DFT results

SevenNet-l3i5 (machine-learned potential) gives Lu2Al2GaN5 in R-3m, No. 166 an atomic volume of 11 Å3/atom.
SevenNet-l3i5 (machine-learned potential) gives SrYGa4 in F-43m, No. 216 an atomic volume of 22 Å3/atom.